Computed values

r2SCAN+U gives CuLi₂P₄O₁₂ (P1̄, no. 2) a μ_0M_s of 0.052 T.
r2SCAN+U gives Cu₂CeKF₈ (I422, no. 97) a μ_0M_s of 0.067 T.
r2SCAN meta-GGA predicts that Ni₉Sc₂Sr (R3̄m, no. 166) has a μ_0M_s of 0.17 T and a spin polarization P at the Fermi energy of -40 %.
r2SCAN meta-GGA gives GaRh₄Ti₅ (P4/mmm, no. 123) a μ_0M_s of 0.091 T and a spin polarization P at the Fermi energy of 10 %.
r2SCAN meta-GGA gives ordered Hf₀.₅Ti₀.₅Ag₂ (P4/mmm, no. 123) a μ_0M_s of 0.044 T and a spin polarization P at the Fermi energy of 17 %.
r2SCAN meta-GGA predicts that Sc2ZrZn6 (P6/mmm) has a μ_0M_s of 0.071 T and a spin polarization P at the Fermi energy of -2 %.
r2SCAN meta-GGA gives Ir₂Rh₂Ni (Immm, no. 71) a μ_0M_s of 0.074 T and a spin polarization P at the Fermi energy of 0.0 %.
r2SCAN meta-GGA gives InZnSc (Imm2, no. 44) a μ_0M_s of 0.025 T and a spin polarization P at the Fermi energy of 17 %.